Simulation summary

| compound | symmetry | functional | result |
|---|---|---|---|
| orthorhombic Ba2In2O5(100) on an orthorhombic BaTiO3(010) substrate | - | r2SCAN+rVV10 with HSE06 band edges | valence offset (film less substrate) 1.68 eV; conduction offset (film less substrate) 0.347 eV |
| Ti2CrB2 | P4/mbm | r2SCAN | energy of formation -0.7 eV per atom |
| BaTb2Te4 | Pnma | r2SCAN+rVV10 | band centre from the valence band top (filled shells, Te 5p) -1.99 eV |
| C18H10CuN4O4 | P-1 | HSE06 | sizes of the largest moments within atomic spheres (Cu) 0.75 μB |
| TiPd2 | I4/mmm | MEAM (force field) | volume 15 Å³ per atom |
| B5 Nb1 O10 | P21/c | r2SCAN | hydrostatic bulk modulus 13.4 GPa |
| Cu1 Pt2 Sc1 | Pmmm | r2SCAN | electrons per atom (filled shells, Sc 3d) 1.9; band centre from the Fermi level (filled shells, Sc 3d) -2.86 eV; electrons per atom (filled shells, Pt 5d) 9.0; band centre from the Fermi level (filled shells, Pt 5d) -3.39 eV; electrons per atom (filled shells, Cu 3d) 9.8; band centre from the Fermi level (filled shells, Cu 3d) -2.29 eV |
| Ag2 Ge1 S3 Se1 Sr1 | P1 | HSE06 | calculated least direct gap 1.46 eV; calculated band gap with spin-orbit coupling 1.25 eV |
| hexagonal Zr(0001) on cubic GaSb(111)A | - | r2SCAN+rVV10 | shortest distance across 2.73 Å; interface dipole 0.36 eV |
| Ca2 La1 Ni2 | C2/c | r2SCAN | volume 26 Å³ per atom |
| AgI2Br4 | P1 | r2SCAN+rVV10 | unscreened plasma energy of free electrons 2.00 eV; least unscreened plasma energy over polarisations 0.36 eV; lowest plasmon 4.54 eV; interband onset 0.38 eV; width of clear window above plasmon 0.06 eV; sunlight absorbed by an opaque piece 65 % |
| P1 Rh1 Te1 | P213 | r2SCAN with spin–orbit coupling | valence spin splitting 100 meV; conduction spin splitting 56 meV |